Simulation summary

[hybrid DFT (HSE06)] ordered GaTe0.25Se0.75 in No. 186: calculated minimum direct band gap = 1.44 eV, calculated E_gap with SO coupling = 1.19 eV, calculated SOC-corrected minimum direct gap = 1.19 eV
[hybrid DFT (HSE06)] hafnium tungstate in No. 198: calculated minimum direct band gap = 5.59 eV, calculated density = 5.80 g/cm³, formation energy ΔEcp relative to the most competing phases = 5 meV atom⁻¹
[hybrid DFT (HSE06)] MgScVS4 in No. 74: calculated minimum direct band gap = 1.93 eV
[hybrid DFT (HSE06)] B34O9S28 in R3: calculated minimum direct band gap = 3.47 eV
[hybrid DFT (HSE06)] C2H3O7PU in No. 14: calculated minimum direct band gap = 4.29 eV, calculated E_gap with SO coupling = 4.12 eV, calculated SOC-corrected minimum direct gap = 4.13 eV
[hybrid DFT (HSE06)] wallisite (TlPbCuAs2S5): calculated minimum direct band gap = 2.22 eV
[hybrid DFT (HSE06)] Cs3Zr7BCl20 in No. 167: calculated minimum direct band gap = 1.93 eV, calculated E_gap with SO coupling = 1.90 eV
[hybrid DFT (HSE06)] Sr2FeRhO6 in No. 148: calculated minimum direct band gap = 0.57 eV
[hybrid DFT (HSE06)] Rb3SbS4 in No. 62: calculated minimum direct band gap = 3.27 eV, calculated E_gap with SO coupling = 3.28 eV, calculated SOC-corrected minimum direct gap = 3.28 eV
[hybrid DFT (HSE06)] Ba2MgS3 in No. 62: calculated minimum direct band gap = 3.18 eV, calculated E_gap with SO coupling = 3.15 eV
[hybrid DFT (HSE06)] CaPS4 in No. 2: calculated minimum direct band gap = 3.52 eV, calculated E_gap with SO coupling = 3.44 eV
[G₀W₀@r2SCAN, plus r2SCAN's shift by spin-orbit coupling] corrosive sublimate in No. 62, on the r2SCAN+rVV10 structure: calculated minimum direct band gap = 5.17 eV [measured: band gap = 4.4 eV]